Crystal  Symmetry  Method  Photon energy hν at the 1 per micron onset of direct absorption [eV]  Theoretical blueshift of the absorption onset from the bandgap [eV]  Photon energy hν at the 10 per micron onset of direct absorption [eV]  Direct-transition absorption coefficient α(589 nm) [per μm]  Ideal solar cell efficiency for a 0.5 μm thick absorber with direct absorption only [%]
orthorhombic GaSbO4  Cmmm, orthorhombic  r²SCAN shifted to the HSE06 gap  3.80  0.75  5.02  0.00  0.3
C3H4FeO5  Pc  r²SCAN+U+rVV10 shifted to the HSE06 gap  2.93  0.00  5.84  0.00  3.5
monoclinic GeSiON2  Cm, monoclinic  r²SCAN shifted to the HSE06 gap  6.03  0.77  6.75  0.00  0.0
triclinic Na8P8O24·6H2O  P-1, triclinic  r²SCAN shifted to the HSE06 gap  7.73  0.97  8.93  0.00  0.0